Na2CO3 (C2/m), (001) surface, ending in half a plane of Na over 2 O by r2SCAN meta-GGA => mean in-plane tensile surface stress 0.5 N/m
YCoAl2 (Cmcm, No. 63), (010) slab, Y-terminated, with 2 Al beneath by r2SCAN meta-GGA => mean in-plane tensile surface stress 0.3 N/m
CaAg2 (Imma), (101) surface, ending in 2 Ag over Ca by r2SCAN meta-GGA => mean in-plane tensile surface stress 0.8 N/m
KF·2H2O (Pmc21, No. 26), (010) slab, FH2-terminated, with H beneath by r²SCAN+rVV10 => mean in-plane tensile surface stress 0.7 N/m